First-principles data

crystal & symmetry & theory & calculated energy band gap [eV] \\
\hline
La$_{2}$Ti$_{4}$O$_{11}$ & P2$_{1}$, no. 4 & HSEsol & 3.93 \\
K$_{2}$H$_{2}$SSe & Pm, no. 6 & HSE06 & 4.09 \\
YBiO$_{2}$S & P3m1, no. 156 & HSE06 & 3.33 \\
RbLiThCl6 & P-31c & HSE06 & 6.71 \\